Computed values

| Crystal | Space group | Functional | Result |
|---|---|---|---|
| tetragonal HfAu2 | I4/mmm | MACE-MPA-0 (machine-learned potential) | unit cell volume (6 atoms) 112.1 Å³ |
| ScAlBN3 | P3m1 | LDA | unit cell volume (6 atoms) 59.10 Å³; volume per atom 9.851 Å³ |